DFT results

## Ta2Co2Zn in P4/mbm
r²SCAN results
modulus of rigidity: 86.8 GPa
modulus of elasticity: 226 GPa
Poisson's ratio σ: 0.30
mass density: 12.7 g/cm³
K: 191 GPa
universal anisotropy: 0.40

## Bi2CoO8Pt in #65
r2SCAN+U results
modulus of rigidity: 73.6 GPa
modulus of elasticity: 193 GPa
Poisson's ratio σ: 0.31
mass density: 9.06 g/cm³
K: 170 GPa
universal anisotropy: 2.3

## C22H22O4 in P-1
r2SCAN+rVV10 results
modulus of rigidity: 5.4 GPa
modulus of elasticity: 14.3 GPa
Poisson's ratio σ: 0.33
mass density: 1.39 g/cm³
K: 12.4 GPa
universal anisotropy: 8.9

## Ga2Mg2S5 in #164
r2SCAN+rVV10 results
modulus of rigidity: 27 GPa
modulus of elasticity: 68 GPa

## C9H13NOS2 in P21/m
r2SCAN+rVV10 results
modulus of rigidity: 5.5 GPa
modulus of elasticity: 14.2 GPa
Poisson's ratio σ: 0.30
mass density: 1.48 g/cm³
K: 11.5 GPa
universal anisotropy: 0.82

## As3Sc4Se in #65
r²SCAN results
modulus of rigidity: 63 GPa
modulus of elasticity: 154 GPa

## Mg3SnO in Pm-3m
r2SCAN+rVV10 results
modulus of rigidity: 56 GPa
modulus of elasticity: 136 GPa

## RuSiTb in #62
r²SCAN results
modulus of rigidity: 56.1 GPa
modulus of elasticity: 148 GPa
Poisson's ratio σ: 0.32
mass density: 8.92 g/cm³
K: 138 GPa
universal anisotropy: 0.72